Crystal  Functional  Remark  Result
TiSi2 (010) (Cmcm) deposited on trigonal Ta2N (11-2-1)  r2SCAN+rVV10  -  ideal work of separation 3.64 J m⁻²; d_min (film–substrate) 2.49 Å; CPD -0.08 eV
cubic TlCl (110) deposited on rhombohedral Al2O3 (01-12)  r2SCAN+rVV10  -  ideal work of separation 0.606 J m⁻²; d_min (film–substrate) 2.41 Å; interface dipole -0.664 eV
cubic BaZrO3 (100) deposited on cubic GaAs (100), lattice match 2  r2SCAN+rVV10  -  ideal work of separation 1.23 J m⁻²; d_min (film–substrate) 1.89 Å; interface dipole -0.953 eV
P41212 Ti5Si4(001) on P21/c HfO2(11-1)  r2SCAN+rVV10  this method failed a lab check: work of separation  ideal work of separation 1.67 J m⁻²
cubic Na (110) deposited on tetragonal Gd2BiO2 (001), lattice match 2  r2SCAN+rVV10  -  ideal work of separation 1.45 J m⁻²; d_min (film–substrate) 3.03 Å; CPD -1.97 eV
triclinic Bi4O7 (010) deposited on rhombohedral RbDyS2 (0001)  r2SCAN+rVV10  -  ideal work of separation 1.40 J m⁻²; d_min (film–substrate) 2.75 Å; interface dipole 2.52 eV
trigonal Sc2C (0001) deposited on cubic Rh (111)  r2SCAN+rVV10  -  ideal work of separation 4.82 J m⁻²; d_min (film–substrate) 2.51 Å; CPD -0.809 eV
Pm-3n Nb3Te(111) on P63/mcm Ti5Si3(0001)  r2SCAN+rVV10  -  ideal work of separation 4.24 J m⁻²; d_min (film–substrate) 2.47 Å; CPD 0.39 eV
Rh(001) on TiN(110) (rock salt structure)  r2SCAN+rVV10  -  ideal work of separation 4.03 J m⁻²; Wad (capped at 2γ_metal) 4.03 J m⁻²; angle of contact 71.9 degrees; separation between the metal and substrate slabs 1.97 Å
orthorhombic Y3Ge4 (001) deposited on rhombohedral MoS2 (0001)  r2SCAN+rVV10  this method failed a lab check: work of separation  ideal work of separation 0.859 J m⁻²
cubic Rh (111) deposited on monoclinic CaGa4O7 (100)  r2SCAN+rVV10  this method failed a lab check: work of separation  ideal work of separation 2.00 J m⁻²
cubic MgPd (110) deposited on cubic ErMg (110)  r2SCAN+rVV10  -  ideal work of separation 2.39 J m⁻²; d_min (film–substrate) 2.74 Å; CPD 0.458 eV
cubic HfN (100) deposited on hexagonal Zr2InN (0001)  r2SCAN+rVV10  -  ideal work of separation 2.52 J m⁻²; d_min (film–substrate) 2.39 Å; CPD -2.36 eV
tetragonal CuGaS2 (110) deposited on cubic LaAlO3 (110)  r2SCAN+rVV10  -  ideal work of separation 1.35 J m⁻²; d_min (film–substrate) 1.89 Å; interface dipole 1.40 eV
Pt(111) on LaOBr(001) (matlockite structure)  r2SCAN+rVV10  this method failed a lab check: a work of adhesion's change between two substrates  ideal work of separation 0.53 J m⁻²; Wad (capped at 2γ_metal) 0.53 J m⁻²; angle of contact 138 degrees
cubic NbIr3 (110) deposited on cubic BeTe (110)  r2SCAN+rVV10  this method failed a lab check: work of separation  ideal work of separation 2.65 J m⁻²